Computed values

Calculations on SrAu2Ga in R-3m with r2SCAN yield a resistivity times mean free path along worst axis of 49.0 ×10⁻¹⁶ Ω m².
Calculations on MnAl (manganese aluminum) in Pmma with r2SCAN yield a resistivity times mean free path along worst axis of 28.9 ×10⁻¹⁶ Ω m².
With r2SCAN, we obtain for Hf2Ag3Au in P4mm a resistivity times mean free path along worst axis of 64.9 ×10⁻¹⁶ Ω m².
With r2SCAN, we obtain for Sr3In3Ga2 in Cmcm a resistivity times mean free path along worst axis of 67.7 ×10⁻¹⁶ Ω m².
With r2SCAN, we obtain for Sc2HfIr3Ge3 in Amm2 a resistivity times mean free path along worst axis of 49.9 ×10⁻¹⁶ Ω m².
With r2SCAN, we obtain for Ag5Zn2 in C2/c a resistivity times mean free path along worst axis of 15.2 ×10⁻¹⁶ Ω m².
Calculations on Ni5Zn2B2 in Cmce with r2SCAN yield a resistivity times mean free path along worst axis of 18.9 ×10⁻¹⁶ Ω m².
With r2SCAN, we obtain for Mg2Al3 in R-3m a resistivity times mean free path along worst axis of 8.43 ×10⁻¹⁶ Ω m².
Calculations on Sr2Pd3Zn5 in Ibam with r2SCAN yield a resistivity times mean free path along worst axis of 21.7 ×10⁻¹⁶ Ω m².
Calculations on SrMgIrZn in R3m with r2SCAN yield a resistivity times mean free path along worst axis of 28.6 ×10⁻¹⁶ Ω m².
Calculations on Sc2Pd9Te in P4/mmm with r2SCAN yield a resistivity times mean free path along worst axis of 36.0 ×10⁻¹⁶ Ω m².
With r2SCAN+rVV10, we obtain for SrCrC in P4/nmm a resistivity times mean free path along worst axis of 233 ×10⁻¹⁶ Ω m².
Calculations on UPtIn in P-62m with r2SCAN yield a resistivity times mean free path along worst axis of 67.6 ×10⁻¹⁶ Ω m².
Calculations on Ba14Cu2In4N7 in P2/m with r2SCAN+rVV10 yield a resistivity times mean free path along worst axis of 953 ×10⁻¹⁶ Ω m².
Calculations on Y3Te2Se in I4/mmm with r2SCAN+rVV10 yield a resistivity times mean free path along worst axis of 73.5 ×10⁻¹⁶ Ω m².
Calculations on RhPt2B in Pmmn with r2SCAN yield a resistivity times mean free path along worst axis of 15.9 ×10⁻¹⁶ Ω m².
Calculations on Hf2TiN in Immm with r2SCAN yield a resistivity times mean free path along worst axis of 28.8 ×10⁻¹⁶ Ω m².
With r2SCAN+rVV10, we obtain for Sr3AuSn3Bi2 in P-62m a resistivity times mean free path along worst axis of 25.7 ×10⁻¹⁶ Ω m².
With r2SCAN, we obtain for PdAu3Bi4 in Pmm2 a resistivity times mean free path along worst axis of 16.8 ×10⁻¹⁶ Ω m².
Calculations on Co2NiCu in R-3m with r2SCAN yield a resistivity times mean free path along worst axis of 10.3 ×10⁻¹⁶ Ω m² and a spin polarisation of current of 51 %.
Calculations on Pd2AuZn6 in P-62m with r2SCAN yield a resistivity times mean free path along worst axis of 12.8 ×10⁻¹⁶ Ω m².
Calculations on Mg2Cu4Au3 in C2/m with r2SCAN yield a resistivity times mean free path along worst axis of 12.9 ×10⁻¹⁶ Ω m².
Calculations on NiPdSn in P21/m with r2SCAN yield a resistivity times mean free path along worst axis of 20.0 ×10⁻¹⁶ Ω m².
With r2SCAN, we obtain for Hf2PdSb3 in P-4m2 a resistivity times mean free path along worst axis of 58.5 ×10⁻¹⁶ Ω m².
Calculations on Ti4Ta2Au3C3 in C2/c with r2SCAN yield a resistivity times mean free path along worst axis of 23.2 ×10⁻¹⁶ Ω m².
With r2SCAN, we obtain for YNi4ZnGa2 in R-3m a resistivity times mean free path along worst axis of 21.3 ×10⁻¹⁶ Ω m².